Computed values

HSE06 gives Ba$_{2}$N$_{2}$Te (No. 12) a calculated E$_{g}$ of 1.25 eV.

PBEsol predicts that MgCu2-type ZrFe$_{2}$ (-1.5% biaxial strain in the (001) plane, other dimensions held) has a calculated E$_{g}$ of 0.00 eV.

mBJ predicts that NaBaHgSb (No. 216) has a calculated E$_{g}$ of 1.20 eV.

HSE06 predicts that SrGeN (No. 129) has a calculated E$_{g}$ of 0.00 eV.